Within r2SCAN+rVV10 with HSE06 band edges, 1L-gallium selenide/1L-hafnium nitride iodide (remark: this method failed a lab check: barrier for holes) is found to have a hole barrier from the lower sheet into the upper of 1.11 eV.
Within r2SCAN+rVV10 with HSE06 band edges, 1L-tungsten ditelluride/1L-WSSe (remark: this method failed a lab check: barrier for holes) is found to have a hole barrier from the lower sheet into the upper of -0.507 eV.
1L-palladium disulfide/1L-hafnium diselenide was studied in r2SCAN+rVV10 with HSE06 band edges (remark: this method failed a lab check: barrier for holes), where its hole barrier from the lower sheet into the upper equals 0.341 eV.
Within r2SCAN+rVV10 with HSE06 band edges, 1L-tin monoxide/1L-molybdenum ditelluride (remark: this method failed a lab check: barrier for holes) is found to have a hole barrier from the lower sheet into the upper of 1.07 eV.
1L-phosphorene/1L-magnesium thioaluminate was studied in r2SCAN+rVV10 with HSE06 band edges (remark: this method failed a lab check: barrier for holes), where its hole barrier from the lower sheet into the upper equals -0.558 eV.
Within r2SCAN+rVV10 with HSE06 band edges, 1L-palladium diselenide/1L-molybdenum ditelluride (remark: this method failed a lab check: barrier for holes) is found to have a hole barrier from the lower sheet into the upper of 0.805 eV.
PbO on MoTe2 was studied in r2SCAN+rVV10 with HSE06 band edges (remark: this method failed a lab check: barrier for holes), where its hole barrier from the lower sheet into the upper equals 0.382 eV.
Within r2SCAN+rVV10 with HSE06 band edges, 1L-yttrium oxybromide/1L-PtSeS (remark: this method failed a lab check: barrier for holes) is found to have a hole barrier from the lower sheet into the upper of 1.33 eV.
1L-hafnium diselenide/1L-MoSi2N4 was studied in r2SCAN+rVV10 with HSE06 band edges (remark: this method failed a lab check: barrier for holes), where its hole barrier from the lower sheet into the upper equals -0.090 eV.
Within r2SCAN+rVV10 with HSE06 band edges, 1L-hafnium trisulfide/1L-germanium monosulfide (remark: this method failed a lab check: barrier for holes) is found to have a hole barrier from the lower sheet into the upper of 1.062 eV.
Within r2SCAN+rVV10 with HSE06 band edges, 1L-molybdenum disulfide/1L-antimony triiodide (remark: this method failed a lab check: barrier for holes) is found to have a hole barrier from the lower sheet into the upper of -0.227 eV.
WTeSe on HfSe2 was studied in r2SCAN+rVV10 with HSE06 band edges (remark: this method failed a lab check: barrier for holes), where its hole barrier from the lower sheet into the upper equals -0.453 eV.